{"formula": "Li6PdSc2O7", "sg": "P-1", "xc": "DFT-HSE06", "calculated direct gap Eg^dir [eV]": 4.20, "calculated band gap including spin-orbit coupling [eV]": 4.04}
{"formula": "Ba2ZnO3", "sg": "C2/c", "xc": "DFT-HSE06", "calculated direct gap Eg^dir [eV]": 4.42}